Simulation summary

Q: What does SCAN give for NiS [P4_2/mmc, #131] (remark: doubtful: it includes the strain energy of another functional's geometry)?
A: The heat of formation is -0.5 eV per atom.
As measured, NiS (phase not stated) has a formation enthalpy of -20.4 kcal/mol (291 K, precipitated solid).

Q: What does DFT-r2SCAN give for Rb3CrN3 [P-1]?
A: The heat of formation is -0.4 eV per atom.

Q: What does DFT-PBE give for Y3CdTe4 [Pm-3m, #221]?
A: The heat of formation is -1.1 eV per atom.

Q: What does DFT-r2SCAN give for Pt3Pb4Bi [P6_3/mmc, #194]?
A: The heat of formation is -0.2 eV per atom.

Q: What does DFT-r2SCAN give for Al2InB3SbAs5 [Cm, #8]?
A: The heat of formation is 0.0 eV per atom.

Q: What does r²SCAN+U give for MgMnO3 [R-3]?
A: The heat of formation is -2.4 eV per atom.

Task: estimate the r²SCAN+D4 result for As4O7 [R-3m, #166].
Answer: heat of formation -1.2 eV per atom

Task: estimate the r²SCAN+D4 result for Ti2MoSbTe6 [P-3m1, #164].
Answer: heat of formation -0.6 eV per atom

Q: What does DFT-r2SCAN give for Ge3Sn [P3m1]?
A: The heat of formation is 0.1 eV per atom.

Q: What does r²SCAN+rVV10 give for LiTlBi2 [P4/mmm, #123]?
A: The heat of formation is -0.1 eV per atom.

Q: What does rSCAN give for BaPbW2O8 [I-4, #82]?
A: The heat of formation is -2.5 eV per atom.

Task: estimate the DFT-r2SCAN result for BaAuAlSi2 [Imm2].
Answer: heat of formation -0.4 eV per atom